First-principles data

Crystal & Symmetry & Case & Functional & CBM effective mass [m_e] \\
\hline
CuCrTiS$_4$ & Pnma & - & DFT (r2SCAN) & 2.90 \\
BiTiRuO6 & P312 & - & DFT (r2SCAN) & 2.80 \\
C$_4$H$_6$HgN$_8$ & I4$_1$/a & - & r2SCAN+rVV10 & 0.82 \\
MgVO3 & Cmcm & -2% biaxial strain in the (010) plane & LDA+U & 2.30 \\